DFT results

[r2SCAN meta-GGA] AlWV2 (Ama2): cohesion energy = 5.40 eV/atom, DOS at the Fermi level = 0.91 per eV per atom, band-structure Sommerfeld coefficient γ_band = 8.64 mJ/(mol K²), calculated density = 9.11 g/cm³, energy of formation including the spin-orbit interaction = -0.162 eV/atom
[r2SCAN meta-GGA] VAsTe (Immm): energy above hull (E_hull) = 144 meV per atom, cohesion energy = 3.62 eV/atom, DOS at the Fermi level = 0.31 per eV per atom, band-structure Sommerfeld coefficient γ_band = 2.19 mJ/(mol K²), calculated density = 7.02 g/cm³, energy of formation including the spin-orbit interaction = -0.343 eV/atom
[PBEsol+DMFT] VTa2C (P6_3/mmc): Sommerfeld coefficient = 15.272 mJ/(mol K²)
[r2SCAN meta-GGA] kyanite-type Al2GeO5: vibrational entropy S_vib at T = 50 K = 1.6 J/(mol K), vibrational entropy S_vib at T = 100 K = 12.8 J/(mol K), vibrational entropy S_vib at T = 200 K = 53.6 J/(mol K), vibrational entropy S_vib at T = 298 K = 97.6 J/(mol K), vibrational entropy S_vib at T = 600 K = 207.2 J/(mol K), vibrational entropy S_vib at T = 1000 K = 300.8 J/(mol K)